First-principles data

With r²SCAN, we obtain for SrSbF5 in P21/c a phonon entropy at 50 K of 30.1 J/(mol K), a phonon entropy at 100 K of 77.0 J/(mol K), a phonon entropy at 200 K of 156.1 J/(mol K), a phonon entropy at 298 K of 214.2 J/(mol K), a phonon entropy at 600 K of 327.6 J/(mol K) and a phonon entropy at 1000 K of 415.1 J/(mol K).
With PBEsol+DMFT, we obtain for Co$_{2}$Pt$_{2}$Ni$_{3}$ in C2/m a γ$_{el}$ of 108.43 mJ/(mol K²).
Calculations on Co2WSi2 in Fmmm with PBEsol+DMFT yield a γ$_{el}$ of 10.295 mJ/(mol K²).
Calculations on Sc$_{2}$MgAl in P4/mmm with r²SCAN yield a distance to the convex hull of 27 meV/atom, a cohesive energy E$_{c}$ of 3.61 eV/atom, a DOS(E$_{F}$) of 0.58 per eV per atom, a γ$_{band}$ of 5.44 mJ/(mol K²) and a volumetric mass density of 2.78 g/cm3.